DFT results

1. Pd$_4$Pt$_4$Al (I4/mmm): r2SCAN meta-GGA DOS(E$_F$) (with SOC) 1.13 per eV per atom
2. Ba2EuPoO6 (C2/m): r2SCAN meta-GGA DOS(E$_F$) (with SOC) 0.20 per eV per atom
3. MgPd6Sb (P4/mmm): r2SCAN meta-GGA DOS(E$_F$) (with SOC) 0.54 per eV per atom
4. Mg6In5Sn (Immm): r2SCAN meta-GGA DOS(E$_F$) (with SOC) 0.36 per eV per atom
5. La$_2$MgIr$_3$Ga$_4$ (P-4m2): r2SCAN meta-GGA DOS(E$_F$) (with SOC) 0.68 per eV per atom
6. Ho$_3$Ir$_4$Ge$_{13}$ (Pm-3n): r2SCAN meta-GGA DOS(E$_F$) (with SOC) 0.33 per eV per atom
7. PuFeC2 (P4/nmm): r2SCAN meta-GGA DOS(E$_F$) (with SOC) 0.47 per eV per atom
8. Ta$_2$MoFe (Fm-3m): r2SCAN meta-GGA DOS(E$_F$) (with SOC) 0.38 per eV per atom
9. Ti$_2$CrCoIr$_2$Ga$_2$ (P-4m2): r2SCAN meta-GGA DOS(E$_F$) (with SOC) 0.14 per eV per atom
10. TaNb$_2$Te$_6$ (C2/m): r2SCAN+rVV10 DOS(E$_F$) (with SOC) 0.50 per eV per atom
11. BaPtGaSn$_2$ (I4mm): r2SCAN meta-GGA DOS(E$_F$) (with SOC) 0.31 per eV per atom
12. NiPdPt$_2$ (P4/mmm): r2SCAN meta-GGA DOS(E$_F$) (with SOC) 1.29 per eV per atom